## Rb3Re3AuAs3 [P63/m, no. 176]
r²SCAN+rVV10 results
net moment per formula unit: 0.00 μB

## La3CoIn [R-3c, no. 167]
DFT (r2SCAN) results
net moment per formula unit: 0.00 μB

## Zr2B2P [P-6m2, no. 187]
DFT (r2SCAN) results
net moment per formula unit: 0.00 μB

## Fe3Cd2B2 [Cmmm]
DFT (PBEsol) results
remark: another spin order may be lower
net moment per formula unit: 4.23 μB